First-principles data

Formula & Space group & Theory & Result \\
\hline
Ba$_3$MgPt$_2$O$_9$ & P6$_3$/mmc, hexagonal & r2SCAN meta-GGA & magnesium electric field gradient (V$_{zz}$) 0.29 ×10²¹ V/m²; electric field gradient asymmetry η at the magnesium nucleus 0.00; absolute value of eQV_zz/h at the magnesium nucleus 1.38 MHz; highest pure quadrupole resonance frequency of magnesium 0.414 MHz \\
magnesium indium telluride & P$\bar{4}$2m, tetragonal & r2SCAN+rVV10 & magnesium electric field gradient (V$_{zz}$) 0.20 ×10²¹ V/m²; electric field gradient asymmetry η at the magnesium nucleus 0.00; absolute value of eQV_zz/h at the magnesium nucleus 0.975 MHz; highest pure quadrupole resonance frequency of magnesium 0.292 MHz; indium electric field gradient (V$_{zz}$) 1.75 ×10²¹ V/m²; electric field gradient asymmetry η at the indium nucleus 0.19 \\